DFT results

Formula  Symmetry  System  Functional  Remark  Result
PZT 60/40 (Pb5Zr3Ti2O15)  No. 35  holes  r²SCAN with spin–orbit coupling  -  max. power factor/τ (T = 300 K) 6.0 ×10¹⁰ W/(m K² s); max. power factor/τ (T = 600 K) 16 ×10¹⁰ W/(m K² s); max. power factor/τ (T = 900 K) 26 ×10¹⁰ W/(m K² s)
tristrontium silicate (Sr3SiO5)  No. 140  holes  HSE06 with spin–orbit coupling  -  max. power factor/τ (T = 300 K) 50 ×10¹⁰ W/(m K² s); max. power factor/τ (T = 600 K) 74 ×10¹⁰ W/(m K² s); max. power factor/τ (T = 900 K) 84 ×10¹⁰ W/(m K² s)
KHgF3  No. 221  conduction electrons  HSE06 with spin–orbit coupling  -  max. power factor/τ (T = 300 K) 2.6 ×10¹⁰ W/(m K² s); max. power factor/τ (T = 600 K) 7.3 ×10¹⁰ W/(m K² s); max. power factor/τ (T = 900 K) 13 ×10¹⁰ W/(m K² s)
molybdenum sulfide selenide (MoSeS)  No. 164  holes  r²SCAN with spin–orbit coupling  The undoped crystal's own electrons and holes change the coefficient by 10 μV/K or more up to 10¹⁹ per cm³ at 900 K, and the second set's often at heavier doping and lower temperature too. Those values hang on the gap, and on giving electrons and holes the same relaxation time. r2SCAN usually makes a gap too narrow. HSE06 gives these bands a gap of 1.29 eV  max. power factor/τ (T = 300 K) 4.1 ×10¹⁰ W/(m K² s); max. power factor/τ (T = 600 K) 9.0 ×10¹⁰ W/(m K² s); max. power factor/τ (T = 900 K) 14 ×10¹⁰ W/(m K² s)
Sr3Zn2P4  No. 12  conduction electrons  HSE06 with spin–orbit coupling  -  max. power factor/τ (T = 300 K) 8.0 ×10¹⁰ W/(m K² s); max. power factor/τ (T = 600 K) 16 ×10¹⁰ W/(m K² s); max. power factor/τ (T = 900 K) 22 ×10¹⁰ W/(m K² s)
Ga2AlSb3  I-4m2  electrons  r²SCAN with spin–orbit coupling  The undoped crystal's own electrons and holes change the coefficient by 10 μV/K or more up to 10¹⁸ per cm³ at 900 K, and the second set's often at heavier doping and lower temperature too. Those values hang on the gap, and on giving electrons and holes the same relaxation time. r2SCAN usually makes a gap too narrow. HSE06 gives these bands a gap of 0.96 eV  highest power factor normalised by the relaxation time at 900 K with a Seebeck coefficient of magnitude no less than 100 microvolts per K 77 ×10¹⁰ W/(m K² s)
NZP-type BaTi4(PO4)6  -  holes  HSE06 with spin–orbit coupling  The holes are so heavy that they may hop rather than move in bands, which the calculation assumes  max. power factor/τ (T = 300 K) 4.6 ×10¹⁰ W/(m K² s); max. power factor/τ (T = 600 K) 4.9 ×10¹⁰ W/(m K² s); max. power factor/τ (T = 900 K) 5.3 ×10¹⁰ W/(m K² s)
zinc oxide (ZnO)  No. 160  holes  r²SCAN with spin–orbit coupling  The undoped crystal's own electrons and holes change the coefficient by 10 μV/K or more up to 10¹⁸ per cm³ at 900 K, and the second set's often at heavier doping and lower temperature too. Those values hang on the gap, and on giving electrons and holes the same relaxation time. r2SCAN usually makes a gap too narrow. HSE06 gives these bands a gap of 2.47 eV  max. power factor/τ (T = 300 K) 14 ×10¹⁰ W/(m K² s); max. power factor/τ (T = 600 K) 37 ×10¹⁰ W/(m K² s); max. power factor/τ (T = 900 K) 58 ×10¹⁰ W/(m K² s)
Cs2PtF6  P-3m1  electrons  r²SCAN with spin–orbit coupling  The electrons are so heavy that they may hop rather than move in bands, which the calculation assumes  max. power factor/τ (T = 300 K) 8.8 ×10¹⁰ W/(m K² s); max. power factor/τ (T = 600 K) 8.0 ×10¹⁰ W/(m K² s); max. power factor/τ (T = 900 K) 6.3 ×10¹⁰ W/(m K² s)
Li3BP2O8  No. 2  holes  HSE06 with spin–orbit coupling  The holes are so heavy that they may hop rather than move in bands, which the calculation assumes  max. power factor/τ (T = 300 K) 6.6 ×10¹⁰ W/(m K² s); max. power factor/τ (T = 600 K) 7.5 ×10¹⁰ W/(m K² s); max. power factor/τ (T = 900 K) 7.4 ×10¹⁰ W/(m K² s)
CsCu2Sc3Te6  No. 12  holes  r²SCAN with spin–orbit coupling  The undoped crystal's own electrons and holes change the coefficient by 10 μV/K or more up to 10¹⁹ per cm³ at 300 K, up to 10¹⁹ at 600 K and up to 10²⁰ at 900 K, and the second set's often at heavier doping and lower temperature too. Those values hang on the gap, and on giving electrons and holes the same relaxation time. r2SCAN usually makes a gap too narrow. HSE06 gives these bands a gap of 0.47 eV  max. power factor/τ (T = 300 K) 2.7 ×10¹⁰ W/(m K² s); max. power factor/τ (T = 600 K) 6.4 ×10¹⁰ W/(m K² s); max. power factor/τ (T = 900 K) 11 ×10¹⁰ W/(m K² s)
SrRh2(P2O7)2  No. 2  conduction electrons  HSE06 with spin–orbit coupling  -  max. power factor/τ (T = 300 K) 16 ×10¹⁰ W/(m K² s); max. power factor/τ (T = 600 K) 31 ×10¹⁰ W/(m K² s); max. power factor/τ (T = 900 K) 34 ×10¹⁰ W/(m K² s)
CuAu-ordered copper aluminum diselenide  -  holes  HSE06 with spin–orbit coupling  -  highest power factor normalised by the relaxation time at 300 K with a Seebeck coefficient of magnitude no less than 100 microvolts per K 9.2 ×10¹⁰ W/(m K² s)
Ca4MgAl2Si3O14  No. 1  holes  HSE06 with spin–orbit coupling  The holes are so heavy that they may hop rather than move in bands, which the calculation assumes  max. power factor/τ (T = 300 K) 8.1 ×10¹⁰ W/(m K² s); max. power factor/τ (T = 600 K) 9.3 ×10¹⁰ W/(m K² s); max. power factor/τ (T = 900 K) 9.4 ×10¹⁰ W/(m K² s)
NaNiIO6  P312  electrons  HSE06 with spin–orbit coupling  -  max. power factor/τ (T = 300 K) 13 ×10¹⁰ W/(m K² s); max. power factor/τ (T = 600 K) 22 ×10¹⁰ W/(m K² s); max. power factor/τ (T = 900 K) 24 ×10¹⁰ W/(m K² s)
Cd3Zn2TeSe4  No. 44  conduction electrons  r²SCAN with spin–orbit coupling  -  max. power factor/τ (T = 300 K) 1.2 ×10¹⁰ W/(m K² s); max. power factor/τ (T = 600 K) 3.4 ×10¹⁰ W/(m K² s); max. power factor/τ (T = 900 K) 6.2 ×10¹⁰ W/(m K² s)
calcium fluoride (CaF2)  No. 62  conduction electrons  r²SCAN with spin–orbit coupling  -  max. power factor/τ (T = 300 K) 6.5 ×10¹⁰ W/(m K² s); max. power factor/τ (T = 600 K) 20 ×10¹⁰ W/(m K² s); max. power factor/τ (T = 900 K) 35 ×10¹⁰ W/(m K² s)
NaYS2  R-3m  holes  HSE06 with spin–orbit coupling  -  max. power factor/τ (T = 300 K) 15 ×10¹⁰ W/(m K² s); max. power factor/τ (T = 600 K) 41 ×10¹⁰ W/(m K² s); max. power factor/τ (T = 900 K) 63 ×10¹⁰ W/(m K² s)
sodium telluride (Na2Te)  No. 225  conduction electrons  HSE06 with spin–orbit coupling  -  max. power factor/τ (T = 300 K) 1.9 ×10¹⁰ W/(m K² s); max. power factor/τ (T = 600 K) 5.4 ×10¹⁰ W/(m K² s); max. power factor/τ (T = 900 K) 9.6 ×10¹⁰ W/(m K² s)
Ba4Hf3O10  I4/mmm  electrons  HSE06 with spin–orbit coupling  -  max. power factor/τ (T = 300 K) 10 ×10¹⁰ W/(m K² s); max. power factor/τ (T = 600 K) 25 ×10¹⁰ W/(m K² s); max. power factor/τ (T = 900 K) 42 ×10¹⁰ W/(m K² s)
potassium hexachlorostannate (K2SnCl6)  No. 14  holes  HSE06 with spin–orbit coupling  -  max. power factor/τ (T = 300 K) 14 ×10¹⁰ W/(m K² s); max. power factor/τ (T = 600 K) 18 ×10¹⁰ W/(m K² s); max. power factor/τ (T = 900 K) 19 ×10¹⁰ W/(m K² s)
ordered Ga0.5Al0.5P  No. 115  conduction electrons  HSE06 with spin–orbit coupling  -  max. power factor/τ (T = 300 K) 11 ×10¹⁰ W/(m K² s); max. power factor/τ (T = 600 K) 38 ×10¹⁰ W/(m K² s); max. power factor/τ (T = 900 K) 80 ×10¹⁰ W/(m K² s)
silver phosphate (Ag3PO4)  No. 121  holes  HSE06 with spin–orbit coupling  -  max. power factor/τ (T = 300 K) 19 ×10¹⁰ W/(m K² s); max. power factor/τ (T = 600 K) 41 ×10¹⁰ W/(m K² s); max. power factor/τ (T = 900 K) 52 ×10¹⁰ W/(m K² s)
Cu3VTeS3  No. 160  holes  r²SCAN with spin–orbit coupling  The undoped crystal's own electrons and holes change the coefficient by 10 μV/K or more up to 10¹⁸ per cm³ at 900 K, and the second set's often at heavier doping and lower temperature too. Those values hang on the gap, and on giving electrons and holes the same relaxation time. r2SCAN usually makes a gap too narrow. HSE06 gives these bands a gap of 1.56 eV  max. power factor/τ (T = 300 K) 9.0 ×10¹⁰ W/(m K² s); max. power factor/τ (T = 600 K) 27 ×10¹⁰ W/(m K² s); max. power factor/τ (T = 900 K) 44 ×10¹⁰ W/(m K² s)
BaCaMgBi2  No. 36  holes  r²SCAN with spin–orbit coupling  The undoped crystal's own electrons and holes change the coefficient by 10 μV/K or more up to 10¹⁸ per cm³ at 300 K, up to 10¹⁹ at 600 K and up to 10²⁰ at 900 K, and the second set's often at heavier doping and lower temperature too. Those values, of which some even have their sign reversed, hang on the gap, and on giving electrons and holes the same relaxation time. r2SCAN usually makes a gap too narrow. HSE06 gives these bands a gap of 0.11 eV  max. power factor/τ (T = 300 K) 2.0 ×10¹⁰ W/(m K² s); max. power factor/τ (T = 600 K) 7.1 ×10¹⁰ W/(m K² s); max. power factor/τ (T = 900 K) 14 ×10¹⁰ W/(m K² s)
In2TeS2  No. 109  conduction electrons  r²SCAN with spin–orbit coupling  -  max. power factor/τ (T = 300 K) 2.0 ×10¹⁰ W/(m K² s); max. power factor/τ (T = 600 K) 8.3 ×10¹⁰ W/(m K² s); max. power factor/τ (T = 900 K) 16 ×10¹⁰ W/(m K² s)
BaSnS2  No. 14  holes  HSE06 with spin–orbit coupling  -  highest power factor normalised by the relaxation time at 300 K with a Seebeck coefficient of magnitude no less than 100 microvolts per K 5.6 ×10¹⁰ W/(m K² s)
cadmium sulfate (CdSO4)  No. 63  holes  r²SCAN with spin–orbit coupling  -  max. power factor/τ (T = 300 K) 11 ×10¹⁰ W/(m K² s); max. power factor/τ (T = 600 K) 28 ×10¹⁰ W/(m K² s); max. power factor/τ (T = 900 K) 38 ×10¹⁰ W/(m K² s)
Mg2Ge2As3P  No. 5  holes  r²SCAN with spin–orbit coupling  -  max. power factor/τ (T = 300 K) 9.8 ×10¹⁰ W/(m K² s); max. power factor/τ (T = 600 K) 32 ×10¹⁰ W/(m K² s); max. power factor/τ (T = 900 K) 54 ×10¹⁰ W/(m K² s)
ZrSnO4  I41/a  electrons  HSE06 with spin–orbit coupling  -  max. power factor/τ (T = 300 K) 4.2 ×10¹⁰ W/(m K² s); max. power factor/τ (T = 600 K) 13 ×10¹⁰ W/(m K² s); max. power factor/τ (T = 900 K) 24 ×10¹⁰ W/(m K² s)
ZnAlAsS  No. 160  holes  r²SCAN with spin–orbit coupling  -  highest power factor normalised by the relaxation time at 300 K with a Seebeck coefficient of magnitude no less than 100 microvolts per K 5.1 ×10¹⁰ W/(m K² s)
Ba3Al2P4  Pnma  electrons  r²SCAN with spin–orbit coupling  -  max. power factor/τ (T = 300 K) 10 ×10¹⁰ W/(m K² s); max. power factor/τ (T = 600 K) 20 ×10¹⁰ W/(m K² s); max. power factor/τ (T = 900 K) 24 ×10¹⁰ W/(m K² s)